Computed values

SrPdP2O7 [Imma]
functional: r2SCAN+SOC
remark: The undoped crystal's own electrons and holes change the coefficient by 10 μV/K or more up to 10¹⁹ per cm³ at 900 K, and the second set's often at heavier doping and lower temperature too. Those values hang on the gap, and on giving electrons and holes the same relaxation time. r2SCAN usually makes a gap too narrow. HSE06 gives these bands a gap of 2.55 eV
undoped carriers of each sign (600 K): 1.1e+17 per cm³
undoped carriers of each sign (900 K): 3.2e+18 per cm³

InSnSe$_{3}$ [P-1, no. 2]
functional: r2SCAN+SOC
remark: The undoped crystal's own electrons and holes change the coefficient by 10 μV/K or more up to 10²¹ per cm³ at 300 K, up to 10²¹ at 600 K and up to 10²¹ at 900 K, and the second set's often at heavier doping and lower temperature too. Those values, of which some even have their sign reversed, hang on the overlap, and on giving electrons and holes the same relaxation time. r2SCAN can close a real gap. HSE06 gives these bands no gap
undoped carriers of each sign (300 K): 8.8e+20 per cm³
undoped carriers of each sign (600 K): 9e+20 per cm³
undoped carriers of each sign (900 K): 9.3e+20 per cm³

Ba$_{2}$PtO$_{3}$ [Immm, no. 71]
functional: r2SCAN+SOC
remark: The undoped crystal's own electrons and holes change the coefficient by 10 μV/K or more up to 10¹⁸ per cm³ at 300 K, up to 10²⁰ at 600 K and up to 10²⁰ at 900 K, and the second set's often at heavier doping and lower temperature too. Those values, of which some even have their sign reversed, hang on the gap, and on giving electrons and holes the same relaxation time. r2SCAN usually makes a gap too narrow. HSE06 gives these bands a gap of 1.71 eV
undoped carriers of each sign (300 K): 4.7e+16 per cm³
undoped carriers of each sign (600 K): 6.1e+18 per cm³
undoped carriers of each sign (900 K): 3.9e+19 per cm³

KMgBi [P4/nmm, no. 129]
functional: HSE06+SOC
undoped carriers of each sign (300 K): 5e+14 per cm³
undoped carriers of each sign (600 K): 1.1e+17 per cm³
undoped carriers of each sign (900 K): 9.2e+17 per cm³

Ba$_{2}$ZnBi$_{2}$ [Ibam, no. 72]
functional: HSE06+SOC
undoped carriers of each sign (300 K): 3.5e+19 per cm³
undoped carriers of each sign (600 K): 5.8e+19 per cm³
undoped carriers of each sign (900 K): 9.1e+19 per cm³

LiSbS$_{2}$ [C2/c, no. 15]
functional: r2SCAN+SOC
remark: The undoped crystal's own electrons and holes change the coefficient by 10 μV/K or more up to 10¹⁸ per cm³ at 600 K and up to 10¹⁹ at 900 K, and the second set's often at heavier doping and lower temperature too. Those values hang on the gap, and on giving electrons and holes the same relaxation time. r2SCAN usually makes a gap too narrow. HSE06 gives these bands a gap of 0.92 eV
undoped carriers of each sign (300 K): 1.6e+14 per cm³
undoped carriers of each sign (600 K): 1.4e+17 per cm³
undoped carriers of each sign (900 K): 1.7e+18 per cm³

AuAlTe2 [Ibam]
functional: HSE06+SOC
undoped carriers of each sign (900 K): 4.5e+15 per cm³

Ag2CdSnTe4 [I-42m]
functional: r2SCAN+SOC
remark: The undoped crystal's own electrons and holes change the coefficient by 10 μV/K or more up to 10¹⁹ per cm³ at 300 K, up to 10¹⁹ at 600 K and up to 10²⁰ at 900 K, and the second set's often at heavier doping and lower temperature too. Those values, of which some even have their sign reversed, hang on the gap, and on giving electrons and holes the same relaxation time. r2SCAN usually makes a gap too narrow. HSE06 gives these bands a gap of 0.38 eV
undoped carriers of each sign (300 K): 5e+17 per cm³
undoped carriers of each sign (600 K): 4.3e+18 per cm³
undoped carriers of each sign (900 K): 1.6e+19 per cm³